Cs2InCrCl6 (Fm-3m) | r2SCAN+U | magnetic moment: 0.00 μB per formula unit
CoPd7 (Fm-3m) | LDA (remark: doubtful) | net moment per formula unit: 4.14 μB
Cu3MnRhO5 (P2/m) | r2SCAN (remark: another spin order may be lower) | total magnetic moment per formula unit: 5.42 μ_B
Cs2HBr3Cl2 (R-3m) | r2SCAN | magnetic moment: 0.00 μB/formula unit
Li3Mg2Cu3Ge3 (Imm2) | r2SCAN+rVV10 | net magnetic moment: 0.00 μB/formula unit
Y2MnRuO6 (P2_1/c) | r2SCAN | magnetic moment: 3.0 μB per formula unit
Rb2UWSb2O12 (P2) | r2SCAN | total moment μ_tot: 0.00 μB per formula unit
YTiB4 (Immm) | r2SCAN | total magnetic moment per formula unit: 0.00 μ_B
greigite (Fe3S4) | r2SCAN+rVV10 | total spin moment per formula unit: 3.97 μB
GaVSe4 (P21212) | r2SCAN (remark: another spin order may be lower) | magnetic moment: 1.72 μB per formula unit
WMnB2 (Amm2) | r2SCAN | net magnetic moment: 0.00 μB/formula unit
CuGa3O5 (P-6m2) | r2SCAN | net magnetic moment: 0.00 μB per formula unit
PdNiAu2 (P4/mmm) | RPBE (remark: other calculations of this phase find no net moment) | magnetic moment per formula unit: 0.55 μB
CsPO3 (P2_1/c) | r2SCAN+rVV10 | total magnetic moment per formula unit: 0.00 μB
Lu2V3O8 (C2/m) | r2SCAN (remark: another spin order may be lower) | magnetic moment: 5.00 μB/formula unit
ReIrSi3 (P-4c2) | r2SCAN | magnetic moment per formula unit: 0.00 μB
CuO (P4_2/mmc) | r2SCAN+rVV10 | magnetic moment: 0.00 μB per formula unit
CsCl-type VMn | r2SCAN | total spin moment: 0.21 μB/formula unit
BaScRhO6 (P312) | PBEsol (remark: another spin order may be lower) | total magnetic moment per formula unit: 1.95 μB
BaFe2Ge2O8 (P-3c1) | PBE+U | total magnetic moment per formula unit: 0.00 μB
CaMoO3 (R-3c) | r2SCAN | magnetic moment: 0.00 μB per formula unit
Mo3Fe3Ga2C2 (P-4m2) | PBE (remark: another spin order may be lower) | total spin moment per formula unit: 5.19 μB
NbTiO4 (Pc) | r2SCAN | total spin moment per formula unit: 1.00 μB
Mn3Co9Si (P63/mmc) | PBE (remark: another spin order may be lower) | magnetic moment per formula unit: 19.84 μB